Computed values

[PBEsol] SrPb (P4/mmm) (remark: doubtful: the cell and its end members may not have kept one structure): ΔH_mix from the Fm-3m end members Sr and Pb = -556.0 meV atom⁻¹
[SCAN] SrPb3 intermetallic (Pm-3m, #221) (remark: doubtful: it includes the strain energy of another functional's geometry): ΔH_mix from the Fm-3m end members Sr and Pb = -502.2 meV atom⁻¹